Computed values

Ti5Fe4Co (P4/mmm)
functional: r2SCAN
electronic DOS at the Fermi energy: 0.42 per eV per atom

NbCuGe (I4/mmm)
functional: r2SCAN
volume-normalized absorption cross section of a small nanosphere in water (400–700 nm): 13 μm²/μm³
volume-normalized absorption cross section of a small nanosphere in water (700–1350 nm): 4.8 μm²/μm³

ordered In0.75Ga0.25As (P-4m2)
functional: LDA
lowest ω_opt(Γ) (< 0 if imaginary): 45.54 1/cm

K3PbRh3O8 (R-3m)
functional: r2SCAN
energy separation between the two highest valence bands: 0.11 eV

ordered K0.5Na0.5LaBr4 (P2/m)
functional: HSE06
calculated energy band gap: 4.76 eV

Bi2FeAlO6 (R3)
functional: r2SCAN+U
Fe-site Vzz: 2.45 ×10²¹ V/m²
EFG asymmetry parameter η at the Fe site: 0.01
Al-site Vzz: 0.60 ×10²¹ V/m²
EFG asymmetry parameter η at the Al site: 0.00
magnitude of the Al quadrupole coupling constant: 2.12 MHz
highest nuclear quadrupole resonance frequency of aluminum: 0.635 MHz

Cu2CdGeTe3S (10-1) (Cm)
functional: r2SCAN+rVV10
remark: may be polar
surface formation energy: 0.54 J/m^2

V2FeSi (Ama2)
functional: r2SCAN
formation energy: -0.41 eV per atom